Computed values

Within MACE-MPA-0 (machine-learned potential), CuPt-ordered InGaSb₂ is found to have a volume of the conventional unit cell (hexagonal axes) of 395.6 Å³ and a number of formula units Z of 3. Within DFT-PBE, SrCoNiAs₂ (I4̄m2) is found to have a unit cell volume (10 atoms) of 185.2 Å³. Within DFT-r2SCAN, TiTaNbCo (F4̄3m) is found to have a conventional cell volume of 244.4 Å³, a number of atoms in the cell of 16 and a volume per atom of 15.28 Å³. CaIrSn2 (Cmcm) was studied in PET-OMat-S (machine-learned potential), where its unit cell volume (16 atoms) equals 366.2 Å³. Within SCAN+rVV10, TiSnO4 (I-4m2) is found to have a unit cell volume (Z = 2) of 150.9 Å³. HfZr₂Ti₃N₆ (C2/m) was studied in DFT-r2SCAN, where its volume of the unit cell equals 260.4 Å³ and its number of atoms in the cell equals 24. Sr₆Pd₂Cu (C2/m) was studied in r²SCAN+rVV10, where its unit-cell volume equals 700.6 Å³, its number of atoms in the cell equals 18 and its volume per atom equals 38.92 Å³. Cd₂Pb₂S₃Se (P3m1) was studied in rev-vdW-DF2, where its conventional cell volume (8 atoms) equals 250.9 Å³ and its volume per atom equals 31.37 Å³. Mo2Re2SSe7 (P3m1) was studied in rev-vdW-DF2, where its unit cell volume equals 237.8 Å³, its number of formula units Z equals 1 and its volume per atom equals 19.82 Å³. La₉ScSn₂ (P4/mmm) was studied in DFT-r2SCAN, where its unit cell volume equals 396.8 Å³ and its number of formula units Z equals 1. Li₆CuSi₂ (P3m1) was studied in DFT-PBE, where its conventional cell volume (9 atoms) equals 122.2 Å³. AcCoSi₃ (I4mm) was studied in DFT-r2SCAN, where its volume of the unit cell (10 atoms) equals 177.3 Å³. Within DFT-r2SCAN, Mn₂FeCo₂ (I4/mmm) is found to have a cell volume V (10 atoms) of 120.5 Å³ and a volume per atom of 12.05 Å³. Within DFT-PBEsol, BaSr₂SnO (P4/mmm) is found to have a volume of the conventional unit cell (5 atoms) of 140.9 Å³. SnSTe (I2₁2₁2₁) was studied in PBEsol+D3 (remark: doubtful: it relaxed to a cell whose proportions differ from the given one's by over 8%), where its unit cell volume (Z = 4) equals 370.4 Å³. Within DFT-PBE, half-Heusler LiAlSi is found to have a unit cell volume of 210.7 Å³, a number of formula units Z of 4 and a volume per atom of 17.56 Å³. Within DFT-r2SCAN, Fe₄ZrN₅ (I4̄) is found to have a volume of the unit cell of 235.6 Å³, a number of atoms in the cell of 20 and a volume per atom of 11.78 Å³. Within DFT-r2SCAN, Mg₃Al₂Ge₃ (Pnma) is found to have a cell volume of 621.4 Å³ and a number of atoms in the cell of 32. BaFeCu₂As₂ (Cmcm) was studied in DFT-PBE, where its conventional cell volume (Z = 4) equals 469.0 Å³ and its volume per atom equals 19.54 Å³. Within PET-OMat-S (machine-learned potential), Ca₂Ge (Fm3̄m) is found to have a cell volume V of 374.8 Å³, a number of atoms in the cell of 12 and a volume per atom of 31.24 Å³. CTe₂ (Pbcn) was studied in DFT (LDA), where its unit cell volume (Z = 4) equals 369.4 Å³ and its volume per atom equals 30.78 Å³. diamond-cubic Ge (Fd3̄m) was studied in DFT-PBE, where its cell volume V equals 191.7 Å³ and its number of atoms in the cell equals 8. CoPtO₃ (Cmmm) was studied in SevenNet-l3i5 (machine-learned potential), where its conventional cell volume equals 222.9 Å³ and its number of atoms in the cell equals 20. Ce₂GeCl₂ (P3̄m1) was studied in rev-vdW-DF2, where its conventional cell volume equals 139.3 Å³ and its number of formula units Z equals 1.